According to r2SCAN+U fit to orders, Monte Carlo, rock-salt MnO (transition: Néel) has a Néel temperature from energy mapping of 94 K. Measurements on it find a Néel temperature of 122 K (rock-salt).

According to PBE, the Gd-Mg-Rh compound GdMgRh2 (Fm-3m, No. 225) has a ρ of 8.92 g/cm3, a decomposition energy (negative if stable) of -23 meV atom⁻¹, an E_coh per atom of 4.80 eV per atom and a DOS at the Fermi level of 0.41 per eV per atom.

According to GW (G0W0@PBEsol), Al2PAs (P-4m2, No. 115) has a calculated energy gap of 1.9 eV.

At the r²SCAN level, BaLuO4B (P-6, No. 174) shows a volume of 14 Å^3/atom.

At the r²SCAN level, NaOCN (R3m, No. 160) shows a ρ of 1.89 g/cm3 and a decomposition energy (negative if stable) of 15 meV atom⁻¹. Experiment gives it a density of 1.937 g/cm³ (F5_1 type).

At the PBE level, ScGaN2 (P3m1) (+2% biaxial strain in the (0001) plane) shows a calculated direct band gap of 1.580 eV.

At the optB86b-vdW level, the Pd-Cu-Sn compound PdCuSn2 (P-3m1, No. 164) shows a volume of 19 Å^3/atom.

At the r²SCAN level, UMn2B2 (uranium manganese boride) (I4/mmm, No. 139) shows a volume of 12 Å^3/atom.